Calculated properties

- AuAgSe (space group P2_1, No. 4): r2SCAN+rVV10 average net Bader charge per Ag atom 0.32 e, average net Bader charge per Au atom -0.02 e, average net Bader charge per Se atom -0.30 e
- GaPtV2 (space group P4/mmm, No. 123): r2SCAN average net Bader charge per V atom 0.86 e, average net Bader charge per Pt atom -1.67 e, average net Bader charge per Ga atom -0.05 e
- BaCoTeO6 (space group C2): r2SCAN+U average net Bader charge per Ba atom 1.71 e, average net Bader charge per Co atom 1.69 e, average net Bader charge per Te atom 3.39 e, average net Bader charge per O atom -1.13 e
- AlNb5P2 (space group I4/mcm, No. 140): r2SCAN average net Bader charge per Nb atom 0.68 e, average net Bader charge per Al atom -0.47 e, average net Bader charge per P atom -1.47 e
- Nb4C2SbS (space group P-6m2, No. 187): r2SCAN average net Bader charge per Nb atom 1.45 e, average net Bader charge per C atom -1.88 e, average net Bader charge per Sb atom -0.79 e, average net Bader charge per S atom -1.27 e
- Co4MgSc (space group F-43m, No. 216): r2SCAN average net Bader charge per Sc atom 1.48 e, average net Bader charge per Mg atom 1.56 e, average net Bader charge per Co atom -0.76 e
- Au5Al3 (space group P4/mmm): r2SCAN average net Bader charge per Au atom -1.10 e, average net Bader charge per Al atom 1.83 e
- CdAgLa (space group P-6m2, No. 187): r2SCAN average net Bader charge per La atom 1.33 e, average net Bader charge per Ag atom -0.79 e, average net Bader charge per Cd atom -0.54 e
- Nb3Cl8 (space group P-3m1): r2SCAN+rVV10 average net Bader charge per Nb atom 1.61 e, average net Bader charge per Cl atom -0.60 e
- Zn5Ag7Y (space group Imm2, No. 44): r2SCAN average net Bader charge per Y atom 1.77 e, average net Bader charge per Ag atom -0.32 e, average net Bader charge per Zn atom 0.09 e
- BiNaGeCl6 (space group P4_2nm, No. 102): r2SCAN+rVV10 average net Bader charge per Na atom 0.88 e, average net Bader charge per Bi atom 1.78 e, average net Bader charge per Ge atom 1.22 e, average net Bader charge per Cl atom -0.65 e
- Ir3NiSr2Si4 (space group P-4m2, No. 115): r2SCAN average net Bader charge per Sr atom 1.38 e, average net Bader charge per Ni atom -0.24 e, average net Bader charge per Ir atom -1.90 e, average net Bader charge per Si atom 0.80 e
- RhFeTa4 (space group P4/mcc, No. 124): r2SCAN average net Bader charge per Ta atom 0.69 e, average net Bader charge per Fe atom -1.28 e, average net Bader charge per Rh atom -1.50 e
- Zn2Ti3Sc2 (space group R3m, No. 160): r2SCAN average net Bader charge per Sc atom 1.37 e, average net Bader charge per Ti atom 0.08 e, average net Bader charge per Zn atom -1.50 e
- Zr2PN (space group P6_3/mmc, No. 194): r2SCAN average net Bader charge per Zr atom 1.79 e, average net Bader charge per P atom -1.63 e, average net Bader charge per N atom -1.96 e
- ZrCaNa2O4 (space group P2/m, No. 10): r2SCAN average net Bader charge per Na atom 0.87 e, average net Bader charge per Ca atom 1.52 e, average net Bader charge per Zr atom 2.58 e, average net Bader charge per O atom -1.46 e